DFT results

With MACE-MPA-0 (machine-learned potential), we obtain for hexagonal MoP (P6_3/mmc) a unit cell volume of 56.77 Å³ and a number of formula units Z of 2.

With r2SCAN+rVV10, we obtain for PbTi4(PO4)6 (R-3) a unit cell volume (hexagonal axes) of 1344 Å³, a number of atoms in the cell of 105 and a volume per atom of 12.80 Å³.

With r²SCAN, we obtain for monoclinic Ir5Mn (P2/m) a unit cell volume of 84.36 Å³ and a number of atoms in the cell of 6.

Calculations on CuSCN (Pbca) with r2SCAN0 yield a unit cell volume (32 atoms) of 529.6 Å³.

Calculations on monoclinic CaSi4O9 (P2_1) with r²SCAN yield a unit cell volume (Z = 2) of 370.2 Å³.

Calculations on tetragonal Zn2SSe (P-4m2) with PBEsol yield a unit cell volume of 83.14 Å³, a number of formula units Z of 1 and a volume per atom of 20.78 Å³.

Calculations on monoclinic NaYGe2S4 (P2/m) with PBEsol yield a unit cell volume of 164.3 Å³ and a number of atoms in the cell of 8.

Calculations on tetragonal Ru4FeMnTa2 (I4/mmm) with PET-OMat-S (machine-learned potential) yield a unit cell volume of 235.7 Å³ and a number of atoms in the cell of 16.